Crystal	Space group	Theory	Result
cubic promethium sesquioxide	-	r2SCAN meta-GGA	dimensionless Fröhlich coupling strength for electrons 1.92; electron-polaron binding energy E_b 131 meV; electron polaron mass 0.78 m0; mean polar LO phonon energy 67 meV
gamma-trizinc bis(orthophosphate)	-	r2SCAN meta-GGA	dimensionless Fröhlich coupling strength for electrons 3.09; electron-polaron binding energy E_b 154 meV; electron polaron mass 0.85 m0; hole–LO-phonon Fröhlich coupling α_h 7.31; mean polar LO phonon energy 48 meV
rhombohedral AlGeTe	R-3m	r2SCAN+rVV10 and r2SCAN	dimensionless Fröhlich coupling strength for electrons 0.076; electron-polaron binding energy E_b 2.7 meV; electron polaron mass 0.090 m0; hole–LO-phonon Fröhlich coupling α_h 0.169; polaron binding energy E_p (holes) 6.0 meV; m* (hole polaron) 0.32 m0
Ru2SbAs3	Pm	r2SCAN meta-GGA	dimensionless Fröhlich coupling strength for electrons 0.345; electron-polaron binding energy E_b 11 meV; electron polaron mass 0.78 m0; mean polar LO phonon energy 32 meV
monoclinic Rb₂KInF₆	-	r2SCAN meta-GGA	dimensionless Fröhlich coupling strength for electrons 5.74; mean polar LO phonon energy 30 meV
monoclinic SrZnSb	C2/m	r2SCAN+rVV10 and r2SCAN	dimensionless Fröhlich coupling strength for electrons 0.523; electron-polaron binding energy E_b 9.6 meV; electron polaron mass 0.43 m0; hole–LO-phonon Fröhlich coupling α_h 0.488; polaron binding energy E_p (holes) 9.1 meV; m* (hole polaron) 0.40 m0
BaSrNF	R3m	r2SCAN meta-GGA	dimensionless Fröhlich coupling strength for electrons 1.71; electron-polaron binding energy E_b 81 meV; electron polaron mass 0.53 m0; mean polar LO phonon energy 47 meV
La2ZnO4	Pnma	r2SCAN meta-GGA	dimensionless Fröhlich coupling strength for electrons 2.29; electron-polaron binding energy E_b 138 meV; electron polaron mass 0.96 m0; hole–LO-phonon Fröhlich coupling α_h 4.55; polaron binding energy E_p (holes) 282 meV; m* (hole polaron) 8.9 m0
triclinic HoMoO₄Br	P-1	r2SCAN meta-GGA	dimensionless Fröhlich coupling strength for electrons 4.34; electron-polaron binding energy E_b 191 meV; electron polaron mass 5.2 m0; mean polar LO phonon energy 41 meV
CuPt-ordered InGaP2	R3m	r2SCAN meta-GGA	dimensionless Fröhlich coupling strength for electrons 0.130; electron-polaron binding energy E_b 5.8 meV; electron polaron mass 0.11 m0; hole–LO-phonon Fröhlich coupling α_h 0.248; polaron binding energy E_p (holes) 11 meV; m* (hole polaron) 0.40 m0
tetragonal Ba₃In₂O₅F₂	I4/mmm	r2SCAN meta-GGA	dimensionless Fröhlich coupling strength for electrons 2.68; electron-polaron binding energy E_b 118 meV; electron polaron mass 0.64 m0; hole–LO-phonon Fröhlich coupling α_h 4.62; polaron binding energy E_p (holes) 209 meV; mean polar LO phonon energy 42 meV
tetragonal Mg₂CdZnSe₄	I-42m	r2SCAN+rVV10 and r2SCAN	dimensionless Fröhlich coupling strength for electrons 0.569; electron-polaron binding energy E_b 19 meV; electron polaron mass 0.19 m0; hole–LO-phonon Fröhlich coupling α_h 1.36; polaron binding energy E_p (holes) 45 meV; mean polar LO phonon energy 33 meV
hexagonal rubidium telluride	P6₃/mmc	r2SCAN+rVV10 and r2SCAN	dimensionless Fröhlich coupling strength for electrons 2.58; electron-polaron binding energy E_b 32 meV; electron polaron mass 0.42 m0; hole–LO-phonon Fröhlich coupling α_h 4.03; polaron binding energy E_p (holes) 52 meV; mean polar LO phonon energy 12 meV
Ca2NF	Fd-3m	r2SCAN meta-GGA	dimensionless Fröhlich coupling strength for electrons 2.12; electron-polaron binding energy E_b 121 meV; electron polaron mass 0.74 m0; mean polar LO phonon energy 56 meV
trigonal terbium oxysulfide	P-3m1	r2SCAN meta-GGA	dimensionless Fröhlich coupling strength for electrons 1.65; electron-polaron binding energy E_b 97 meV; electron polaron mass 0.88 m0; hole–LO-phonon Fröhlich coupling α_h 2.35; polaron binding energy E_p (holes) 140 meV
tetragonal MgInGaSe₄	I-4	r2SCAN+rVV10 and r2SCAN	dimensionless Fröhlich coupling strength for electrons 0.496; electron-polaron binding energy E_b 15 meV; electron polaron mass 0.20 m0; hole–LO-phonon Fröhlich coupling α_h 1.14; polaron binding energy E_p (holes) 35 meV; m* (hole polaron) 1.3 m0
orthorhombic Ag₃TaSe₂S₂	Cmm2	r2SCAN+rVV10 and r2SCAN	dimensionless Fröhlich coupling strength for electrons 0.226; electron-polaron binding energy E_b 6.8 meV; electron polaron mass 0.57 m0; hole–LO-phonon Fröhlich coupling α_h 0.262; polaron binding energy E_p (holes) 7.9 meV; m* (hole polaron) 0.74 m0
sodalite-type tetracalcium trialuminate	-	r2SCAN meta-GGA	dimensionless Fröhlich coupling strength for electrons 2.47; electron-polaron binding energy E_b 157 meV; electron polaron mass 0.78 m0; mean polar LO phonon energy 61 meV
Sr3(BO3)2	R-3c	r2SCAN meta-GGA	dimensionless Fröhlich coupling strength for electrons 2.75; electron-polaron binding energy E_b 148 meV; electron polaron mass 0.86 m0; hole–LO-phonon Fröhlich coupling α_h 7.18; mean polar LO phonon energy 51 meV
SnSe2	R-3m	r2SCAN+rVV10 and r2SCAN	dimensionless Fröhlich coupling strength for electrons 0.699; electron-polaron binding energy E_b 18 meV; electron polaron mass 0.37 m0; mean polar LO phonon energy 25 meV
monoclinic LaAl₃O₆	C2/c	r2SCAN meta-GGA	dimensionless Fröhlich coupling strength for electrons 2.65; electron-polaron binding energy E_b 152 meV; electron polaron mass 0.83 m0; hole–LO-phonon Fröhlich coupling α_h 6.36; mean polar LO phonon energy 55 meV
orthorhombic Cd₂GeAs₄	Pnma	r2SCAN meta-GGA	dimensionless Fröhlich coupling strength for electrons 0.186; electron-polaron binding energy E_b 3.0 meV; electron polaron mass 0.14 m0; hole–LO-phonon Fröhlich coupling α_h 0.376; polaron binding energy E_p (holes) 6.2 meV; m* (hole polaron) 0.55 m0
MgSnO3	R3c	r2SCAN meta-GGA	dimensionless Fröhlich coupling strength for electrons 1.32; electron-polaron binding energy E_b 103 meV; electron polaron mass 0.42 m0; mean polar LO phonon energy 77 meV
SrGeOS	Pbcm	r2SCAN meta-GGA	dimensionless Fröhlich coupling strength for electrons 1.79; electron-polaron binding energy E_b 82 meV; electron polaron mass 1.0 m0; hole–LO-phonon Fröhlich coupling α_h 3.00; polaron binding energy E_p (holes) 143 meV; m* (hole polaron) 3.9 m0